Simulation summary

Ca6HI2N3 (P-3m1) was studied in r2SCAN meta-GGA, where its electron density-of-states effective mass equals 2.3 m₀, its conduction band effective density of states N_c at room temperature equals 9e+19 per cm³, its energy separation to the next conduction band equals 0.13 eV, its hole mass equals 2.8 m₀, its density-of-states mass m_d* for holes equals 3.6 m₀ and its N_V (300 K) equals 1.7e+20 per cm³.
C10H18MnN4O10 (C2/m) was studied in r²SCAN+U+rVV10, where its electron density-of-states effective mass equals 4.5 m₀, its conduction band effective density of states N_c at room temperature equals 2.4e+20 per cm³, its ΔE to next CB (same spin) equals 0.22 eV, its energy separation to the opposite-spin conduction band minimum equals 0.01 eV, its hole mass equals 20 m₀ and its density-of-states mass m_d* for holes equals 8.5 m₀.
Within r2SCAN meta-GGA, LiPtIO6 (P-31c) is found to have an electron density-of-states effective mass of 5.6 m₀, a conduction band effective density of states N_c at room temperature of 3.4e+20 per cm³, an energy separation to the next conduction band of 0.06 eV, a hole mass of 3.3 m₀, a density-of-states mass m_d* for holes of 13 m₀ and a N_V (300 K) of 1.1e+21 per cm³.
Within r²SCAN+rVV10, K2CaCeTe4 (P2/m) is found to have an electron density-of-states effective mass of 35 m₀, a conduction band effective density of states N_c at room temperature of 5.1e+21 per cm³, an energy separation to the next conduction band of 0.00 eV, a hole mass of 1.4 m₀, a density-of-states mass m_d* for holes of 1.8 m₀ and a N_V (300 K) of 6.1e+19 per cm³.
Within r²SCAN+rVV10, C22H16N2O (P1) is found to have an electron density-of-states effective mass of 4.6 m₀, a conduction band effective density of states N_c at room temperature of 2.5e+20 per cm³, an energy separation to the next conduction band of 0.39 eV, a hole mass of 24 m₀, a density-of-states mass m_d* for holes of 13 m₀ and a N_V (300 K) of 1.2e+21 per cm³.
Within r2SCAN meta-GGA, Na3Fe2Se4 (Pnma) is found to have an electron density-of-states effective mass of 9.1 m₀, a conduction band effective density of states N_c at room temperature of 6.9e+20 per cm³, a ΔE to next CB (same spin) of 0.00 eV, a hole mass of 5.4 m₀, a density-of-states mass m_d* for holes of 8.0 m₀ and a N_V (300 K) of 5.7e+20 per cm³.
Within r²SCAN+rVV10, C11H17N3O3 (Pc) is found to have an electron density-of-states effective mass of 11 m₀, a conduction band effective density of states N_c at room temperature of 8.6e+20 per cm³, an energy separation to the next conduction band of 0.00 eV, a hole mass of 5.3 m₀, a density-of-states mass m_d* for holes of 5.6 m₀ and a N_V (300 K) of 3.4e+20 per cm³.
CdNaO4P (Pnma) was studied in r2SCAN meta-GGA, where its electron density-of-states effective mass equals 0.45 m₀, its conduction band effective density of states N_c at room temperature equals 7.5e+18 per cm³, its energy separation to the next conduction band equals 1.31 eV, its hole mass equals 4.2 m₀, its density-of-states mass m_d* for holes equals 6.7 m₀ and its N_V (300 K) equals 4.4e+20 per cm³.